| Compound | Space group | Method | Result |
|---|---|---|---|
| CdO$_{6}$OsRa$_{2}$ | #225 | DFT-r2SCAN | cell volume 598.0 Å³; number of atoms in the cell 40 |
| Ca$_{3}$Hg$_{3}$Sb$_{4}$ | #36 | DFT-r2SCAN | unit cell volume 1176 Å³; number of formula units Z 4 |
| Ca2LaCu | P4mm | r2SCAN+SOC | unit cell volume (Z = 1) 129.7 Å³ |
| Cl$_{2}$CuK | #122 | HSE12+SOC | unit cell volume (16 atoms) 407.4 Å³ |
| CMoNTa | #156 | DFT-PBEsol | unit-cell volume 168.4 Å³; number of atoms in the cell 16 |
| zincblende SZn | #216 | AFQMC | unit cell volume 156.6 Å³; number of formula units Z 4 |
| BN | #187 | r2SCAN+rVV10 | cell volume 35.13 Å³; number of atoms in the cell 4 |
| MoRu$_{2}$Ti$_{3}$ | #123 | DFT-r2SCAN | unit cell volume 89.03 Å³; number of atoms in the cell 6 |
| CuO$_{3}$Se | #2 | DFT-r2SCAN | unit cell volume (30 atoms) 406.2 Å³ |
| Zr8H9 | Fm-3m | DFT-r2SCAN | cell volume 856.8 Å³; number of atoms in the cell 68 |
| InLiRh$_{2}$ | #225 | CHGNet 0.3.0 (machine-learned potential) | cell volume V (Z = 4) 243.9 Å³ |
| CaCoSi$_{3}$ | #107 | DFT-r2SCAN | unit cell volume (10 atoms) 157.0 Å³; volume per atom 15.70 Å³ |
| Cu$_{2}$NiRh | #166 | PET-OMat-S (machine-learned potential) | unit-cell volume (hexagonal axes, Z = 3) 147.4 Å³; volume per atom 12.28 Å³ |
| F$_{2}$O$_{2}$U | #166 | SevenNet-l3i5+D3(BJ) (machine-learned potential) | volume of the unit cell (hexagonal axes, 15 atoms) 245.9 Å³ |
| NbP$_{2}$Ta | #156 | DFT-PBE | volume of the conventional unit cell 78.42 Å³; number of atoms in the cell 4; volume per atom 19.60 Å³ |
| Bi$_{2}$La$_{3}$Sb | #71 | r2SCAN+rVV10 | cell volume V 430.1 Å³; number of atoms in the cell 12 |
| CuIrSc$_{2}$ | #225 | DFT-PBEsol | cell volume 261.5 Å³; number of atoms in the cell 16; volume per atom 16.35 Å³ |
| Bi$_{3}$Cs$_{2}$RbSSe$_{3}$Te$_{2}$ | #1 | DFT-PBEsol | conventional cell volume 409.5 Å³; number of atoms in the cell 12 |
| B$_{4}$CrW$_{3}$ | #44 | DFT-PBEsol | unit cell volume 156.5 Å³; number of atoms in the cell 16; volume per atom 9.780 Å³ |
| BrH | #107 | rev-vdW-DF2 | cell volume 93.71 Å³; number of formula units Z 2 |
| wurtz-stannite Cu$_{2}$MgSe$_{4}$Si | - | DFT-r2SCAN | volume of the unit cell (16 atoms) 351.2 Å³ |
| Cd$_{2}$GeSe$_{4}$ | #121 | DFT-PBEsol | volume of the conventional unit cell (Z = 2) 386.4 Å³ |
| BaMg$_{2}$Se$_{3}$ | #71 | r2SCAN+rVV10 | unit cell volume (Z = 2) 313.3 Å³ |
| GePb$_{5}$Sn$_{4}$ | #160 | PET-MAD-S 1.6 (machine-learned potential) | unit cell volume (hexagonal axes) 1117 Å³; number of formula units Z 3 |